Calculated properties

1. Zn$_{2}$Ni$_{3}$O$_{8}$ (C2/m): r2SCAN+U electron density-of-states effective mass 2.9 m0, effective density of states at the conduction band edge at 300 K 1.3e+20 per cm³, energy of the next conduction band above the lowest one 0.14 eV, hole mass 3.0 m0, m$_{h}$* (DOS) 5.9 m0, N$_{V}$ (300 K) 3.6e+20 per cm³
2. Rb$_{2}$HfI$_{4}$Br$_{2}$ (I4/mmm): r2SCAN+rVV10 absolute value of the nuclear quadrupole coupling constant of hafnium 1262 MHz, position of the highest-frequency peak in the hafnium NQR spectrum 270 MHz, EFG tensor eigenvalue V$_{zz}$ for I 20.7 ×10²¹ V/m², asymmetry parameter η of the I EFG tensor 0.26, absolute value of the nuclear quadrupole coupling constant of iodine 345 MHz, position of the highest-frequency peak in the iodine NQR spectrum 102 MHz
3. 3C-SiC (F-43m), Ta on Si's site, in the growth that favours it most: r2SCAN with HSE06 band edges (remark: further charges may be stable) defect formation enthalpy with the Fermi energy at midgap 2.71 eV
4. TiCoRhSn (F$\bar{4}$3m): r²SCAN interband absorption edge 0.75 eV, opaque-surface solar absorptance α$_{sol}$ 49 %, visible transmittance T$_{vis}$ at a film thickness of 10 nm 15 %, absorptive part ε$_{2}$ of the interband dielectric function averaged from 800 to 2500 nm 13
5. BaGa2SeSTe2 (Ama2): GGA-PBEsol aggregate compressional wave velocity V$_{P}$ 3.139 km/s, aggregate shear-wave velocity V$_{S}$ 1.777 km/s, Debye temperature from elastic constants 187.7 K
6. V$_{2}$Cr$_{3}$Si$_{3}$ (Ibam): r²SCAN elastic stiffness constant C$_{11}$ 281 GPa, elastic stiffness constant C$_{12}$ 36.2 GPa, elastic stiffness constant C$_{13}$ 29.3 GPa, elastic stiffness constant C$_{22}$ 295 GPa, elastic stiffness constant C$_{23}$ 45.1 GPa, elastic stiffness constant C$_{33}$ 291 GPa
7. cubic titanium gold nitride Ti3AuN (Pm-3m, #221), +1% isotropic strain within the (001) plane: PET-OMat-S (machine-learned potential) E$_{strain}$ 2.774 meV/atom, average in-plane normal stress (+ tensile, − compressive) 3.127 GPa
8. NiRhZnIn (Pmmm): r²SCAN elastic stiffness constant C$_{44}$ 69.1 GPa, elastic stiffness constant C$_{55}$ 105 GPa, elastic stiffness constant C$_{66}$ 104 GPa
9. ScMg2Sb (P4/mmm): r²SCAN volume scaling exponent of the magnetic moment 2.88, inverse volume compressibility 56.8 GPa
10. V$_{5}$CrMn$_{6}$ (Immm): r²SCAN total magnetic moment per atom 0.1 μ_B/atom
11. Mg$_{2}$Pt$_{3}$Pd$_{8}$ (P$\bar{1}$): vdW-DF-cx near-Fermi-level density of states (DOS, window half-width ≈ 0.4 eV) 1.093 states/eV per atom
12. Y$_{2}$Au contact to SiGe(110): r²SCAN specific interface energy γ$_{i}$ -0.80 J/m²
13. Ca$_{2}$Pt$_{3}$O$_{8}$ (C2/m), calculated at 600 K: r²SCAN median v$_{g}$ (heat carriers, lowest-κ direction) 1.7 km/s, median heat-carrier lifetime in the least thermally conductive direction 18 ps
14. RbAgO$_{2}$(100) surface (C2/c), film 9.8 angstroms in thickness: HSE calculated E$_{gap}$ 2.1 eV
15. MnCoPd$_{2}$Ni$_{8}$ (P$\bar{1}$): HSE (remark: doubtful: it includes the strain energy of another functional's geometry) E$_{mix}$ (ref. CoPdNi$_{4}$ and MnPdNi$_{4}$, both C2/m) -13.76 meV/atom
16. Cu(NO$_{3}$)$_{2}$·6H$_{2}$O (P$\bar{1}$): r2SCAN+rVV10 formation energy from the elements -0.9 eV atom⁻¹; vs observed: formation enthalpy = -2110 kJ/mol for Cu(NO3)2(H2O)6 (298.15 K)
17. Y2MgRu3 (P63/mmc), 99Ru Mössbauer spectrum: r²SCAN Ru isomer shift δ (vs. Ru metal) 0.04 mm/s, nuclear quadrupole coupling constant of ruthenium 0.25 mm/s, EFG tensor eigenvalue V$_{zz}$ for Ru 3.17 ×10²¹ V/m², asymmetry parameter η of the Ru EFG tensor 0.99
18. BaPdV2O8 (P-3): HSE ε$_{∞}$ 4.78, real part of the refractive index 2.19, double refraction 0.191, reflectivity below the band gap 0.139, electronic contribution to the polarizability 22.6 Å³ per formula unit
19. Ca$_{2}$Rh$_{3}$PdGa$_{4}$ (P$\bar{4}$m2): r²SCAN electron occupation of the 4d subshell per rhodium atom 8.5, DOS-weighted average of E − E$_{F}$ over occupied Rh 4d states -2.45 eV, electron occupation of the 4d subshell per palladium atom 9.3, DOS-weighted average of E − E$_{F}$ over occupied Pd 4d states -3.57 eV, electron occupation of the 4s subshell per gallium atom 1.2, DOS-weighted average of E − E$_{F}$ over occupied Ga 4s states -6.83 eV
20. Si$_{2}$CSn(100) surface (Fmm2), film 5.5 angstroms in thickness: GGA-PBEsol surface energy γ 1.1 J/m²
21. Sr2OIBr (Ima2): r2SCANh calculated lowest direct band-gap energy E$_{dir}$ 4.770 eV
22. SrZn2Al5 (Immm): r²SCAN incompressibility 66 GPa
23. anatase titanium dioxide, copper interstitial: r2SCAN with HSE06 band edges (remark: further charges may be stable) zero-phonon line for electron capture in charge state +3 2.14 eV, d$_{FC}$ (electron capture, initial charge state +3) 0.88 eV, PL FWHM (300 K, electron capture, initial charge +3) 0.63 eV
24. I4/m Hf5Te4(110) on Fm-3m Au(111): r2SCAN+rVV10 interfacial work of separation 1.55 J/m², closest atomic contact across the interface 2.82 Å, contact potential difference V$_{CPD}$ -1.74 eV